Calculated properties

At the r2SCAN meta-GGA level, La$_5$YAu$_6$ (space group Immm, no. 71) shows an E above hull of 64 meV atom⁻¹, an atomization energy per atom of 4.54 eV atom⁻¹, a Fermi-level density of states of 0.72 per eV per atom, a Sommerfeld parameter γ from the bare DOS at E$_F$ of 20.3 mJ/(mol K²), a mass density of 10.41 g cm⁻³ and a SOC-corrected formation energy of -0.866 eV atom⁻¹.
At the r2SCAN meta-GGA level, La$_2$PdGa$_4$Al$_3$ (space group P-4m2, no. 115) shows an E above hull of 106 meV atom⁻¹, an atomization energy per atom of 4.05 eV atom⁻¹, a Fermi-level density of states of 0.34 per eV per atom, a Sommerfeld parameter γ from the bare DOS at E$_F$ of 7.9 mJ/(mol K²) and a mass density of 6.14 g cm⁻³.
According to r2SCAN meta-GGA, Nb$_4$W$_3$Cr (space group P4/mmm, no. 123) has an E above hull of 79 meV atom⁻¹, an atomization energy per atom of 6.60 eV atom⁻¹, a Fermi-level density of states of 0.72 per eV per atom, a Sommerfeld parameter γ from the bare DOS at E$_F$ of 13.68 mJ/(mol K²), a mass density of 12.35 g cm⁻³ and a SOC-corrected formation energy of 0.045 eV atom⁻¹.
According to r2SCAN meta-GGA, TaNiRhPd (space group Pmmm, no. 47) has an E above hull of 38 meV atom⁻¹, an atomization energy per atom of 5.99 eV atom⁻¹, a Fermi-level density of states of 0.14 per eV per atom, a Sommerfeld parameter γ from the bare DOS at E$_F$ of 1.32 mJ/(mol K²), a mass density of 13.38 g cm⁻³ and a SOC-corrected formation energy of -0.460 eV atom⁻¹.